compound & space group & functional & result \\
\hline
CaSnO3 & Imma & r2SCAN meta-GGA & n(Sn 5s) per atom summed over filled states 0.6; centroid of the occupied Sn 5s PDOS (E_VBM = 0) -6.39 eV; n(Sn 5p) per atom summed over filled states 0.9; centroid of the occupied Sn 5p PDOS (E_VBM = 0) -3.56 eV; n(O 2p) per atom summed over filled states 5.2; centroid of the occupied O 2p PDOS (E_VBM = 0) -1.68 eV \\
HgCuTeCl & Pbam & r2SCAN+rVV10 & n(Te 5p) per atom summed over filled states 4.6; centroid of the occupied Te 5p PDOS (E_VBM = 0) -3.40 eV; n(Cl 3p) per atom summed over filled states 5.7; centroid of the occupied Cl 3p PDOS (E_VBM = 0) -3.63 eV \\
VCaGe3 & P63/mmc & r2SCAN meta-GGA & n(V 3d) per atom summed over filled states 4.0; occupied V 3d band centre relative to EF -1.89 eV; n(Ge 4s) per atom summed over filled states 1.5; occupied Ge 4s band centre relative to EF -8.75 eV; n(Ge 4p) per atom summed over filled states 3.1; occupied Ge 4p band centre relative to EF -3.07 eV \\
KVO2(SeO4)·3H2O & P21 & r2SCAN meta-GGA & n(Se 4p) per atom summed over filled states 1.4; centroid of the occupied Se 4p PDOS (E_VBM = 0) -5.44 eV; n(O 2p) per atom summed over filled states 4.9; centroid of the occupied O 2p PDOS (E_VBM = 0) -2.45 eV \\
InZnRh2 & P4/mmm & r2SCAN meta-GGA & n(In 5p) per atom summed over filled states 2.1; occupied In 5p band centre relative to EF -3.96 eV \\
RhAcTeO6 & P312 & r2SCAN meta-GGA & n(Rh 4d) per atom summed over filled states 7.3; centroid of the occupied Rh 4d PDOS (E_VBM = 0) -1.98 eV; n(Ac 6d) per atom summed over filled states 0.9; centroid of the occupied Ac 6d PDOS (E_VBM = 0) -4.25 eV; n(Ac 5f) per atom summed over filled states 0.4; centroid of the occupied Ac 5f PDOS (E_VBM = 0) -3.59 eV \\
HfVMn4 & R3m & r2SCAN meta-GGA & n(Hf 5d) per atom summed over filled states 3.3; occupied Hf 5d band centre relative to EF -2.27 eV; n(V 3d) per atom summed over filled states 3.8; occupied V 3d band centre relative to EF -1.74 eV; n(Mn 3d) per atom summed over filled states 5.7; occupied Mn 3d band centre relative to EF -2.85 eV \\
CdRb2I2Cl2 & Ama2 & r2SCAN+rVV10 & n(Rb 4p) per atom summed over filled states 6.0; centroid of the occupied Rb 4p PDOS (E_VBM = 0) -9.25 eV; n(Cd 4d) per atom summed over filled states 10; centroid of the occupied Cd 4d PDOS (E_VBM = 0) -7.03 eV; n(I 5p) per atom summed over filled states 5.6; centroid of the occupied I 5p PDOS (E_VBM = 0) -0.61 eV \\
Sn3IrRh4Sr2 & P-4m2 & r2SCAN meta-GGA & n(Sn 5p) per atom summed over filled states 2.8; occupied Sn 5p band centre relative to EF -3.04 eV \\
MgO2F2 & C2/m & r2SCAN+rVV10 & n(O 2p) per atom summed over filled states 3.7; centroid of the occupied O 2p PDOS (E_VBM = 0) -4.78 eV; n(F 2p) per atom summed over filled states 5.8; centroid of the occupied F 2p PDOS (E_VBM = 0) -4.13 eV \\
CuMg14MnO16 & Pmmm & r2SCAN+U & n(Cu 3d) per atom summed over filled states 9.5; occupied Cu 3d band centre relative to EF -2.28 eV; n(Mn 3d) per atom summed over filled states 5.1; occupied Mn 3d band centre relative to EF -3.93 eV; n(O 2p) per atom summed over filled states 5.5; occupied O 2p band centre relative to EF -4.53 eV \\
CrAg2K3F9 & P-3m1 & r2SCAN+U & n(K 3p) per atom summed over filled states 6.0; occupied K 3p band centre relative to EF -12.87 eV; n(Ag 4d) per atom summed over filled states 9.6; occupied Ag 4d band centre relative to EF -2.39 eV; n(Cr 3d) per atom summed over filled states 3.9; occupied Cr 3d band centre relative to EF -2.89 eV \\
HfCuRbSe2S & Cmcm & r2SCAN meta-GGA & n(Rb 4p) per atom summed over filled states 6.0; centroid of the occupied Rb 4p PDOS (E_VBM = 0) -11.47 eV; n(Cu 3d) per atom summed over filled states 9.7; centroid of the occupied Cu 3d PDOS (E_VBM = 0) -2.38 eV; n(Hf 5d) per atom summed over filled states 2.7; n(Se 4p) per atom summed over filled states 4.8 \\
SnFeSr4O8 & P4/mmm & r2SCAN+U & n(Fe 3d) per atom summed over filled states 5.6; occupied Fe 3d band centre relative to EF -6.24 eV; n(Sn 5s) per atom summed over filled states 0.6; occupied Sn 5s band centre relative to EF -7.52 eV; n(Sn 5p) per atom summed over filled states 0.9; occupied Sn 5p band centre relative to EF -4.77 eV \\
Rh3Mg9La & C2/m & r2SCAN meta-GGA & n(La 5d) per atom summed over filled states 2.9; occupied La 5d band centre relative to EF -1.65 eV; n(La 4f) per atom summed over filled states 0.1; occupied La 4f band centre relative to EF -1.42 eV; n(Rh 4d) per atom summed over filled states 8.9; occupied Rh 4d band centre relative to EF -1.99 eV \\
K2PuI4Cl2 & C2/m & r2SCAN+U & n(K 3p) per atom summed over filled states 6.0; centroid of the occupied K 3p PDOS (E_VBM = 0) -13.15 eV; n(Pu 6d) per atom summed over filled states 2.4; n(Pu 5f) per atom summed over filled states 5.0; centroid of the occupied Pu 5f PDOS (E_VBM = 0) -2.10 eV; n(I 5p) per atom summed over filled states 5.3 \\
Ca2Pt4Ge3Bi & P-4m2 & r2SCAN meta-GGA & n(Bi 6s) per atom summed over filled states 1.8; occupied Bi 6s band centre relative to EF -11.49 eV; n(Bi 6p) per atom summed over filled states 3.3; occupied Bi 6p band centre relative to EF -4.05 eV \\
SnPt3Sb5 & P2/m & r2SCAN meta-GGA & n(Sb 5s) per atom summed over filled states 1.7; occupied Sb 5s band centre relative to EF -9.59 eV; n(Sb 5p) per atom summed over filled states 3.3; occupied Sb 5p band centre relative to EF -3.46 eV \\
C2H9Cl2NNiO4 & P21 & r2SCAN+U+rVV10 & n(N 2p) per atom summed over filled states 3.8; centroid of the occupied N 2p PDOS (E_VBM = 0) -7.70 eV; n(H 1s) per atom summed over filled states 0.4; centroid of the occupied H 1s PDOS (E_VBM = 0) -6.68 eV; n(Ni 3d) per atom summed over filled states 8.2; centroid of the occupied Ni 3d PDOS (E_VBM = 0) -2.43 eV \\
Nb3SeI4Br3 & P3m1 & r2SCAN+rVV10 & n(Br 4p) per atom summed over filled states 5.2; centroid of the occupied Br 4p PDOS (E_VBM = 0) -4.04 eV \\
ordered Rb0.2K0.8Cl & C2/m & r2SCAN+rVV10 & n(Rb 4p) per atom summed over filled states 6.0; centroid of the occupied Rb 4p PDOS (E_VBM = 0) -8.12 eV; n(K 3p) per atom summed over filled states 6.0; centroid of the occupied K 3p PDOS (E_VBM = 0) -10.82 eV; n(Cl 3p) per atom summed over filled states 5.8; centroid of the occupied Cl 3p PDOS (E_VBM = 0) -0.41 eV \\
CaGaSn & P3m1 & r2SCAN meta-GGA & n(Ga 4s) per atom summed over filled states 1.3; occupied Ga 4s band centre relative to EF -6.71 eV; n(Ga 4p) per atom summed over filled states 2.5; occupied Ga 4p band centre relative to EF -2.95 eV; n(Sn 5s) per atom summed over filled states 1.4; occupied Sn 5s band centre relative to EF -7.85 eV \\
Ga2CrHf & Pnma & r2SCAN meta-GGA & n(Ga 4p) per atom summed over filled states 2.3; occupied Ga 4p band centre relative to EF -3.12 eV \\
InRhAu2 & I-4m2 & r2SCAN meta-GGA & n(In 5p) per atom summed over filled states 2.2; occupied In 5p band centre relative to EF -4.22 eV \\